First-principles data

Task: estimate the PBEsol result for Pd2In2Ga (Cm).
Answer: volume of the conventional unit cell (10 atoms) 186.3 Å³

Q: What does r²SCAN give for SrY2BiSe6 (strontium yttrium bismuth selenide) (P1, No. 1)?
A: The unit cell volume (Z = 8) is 2458 Å³.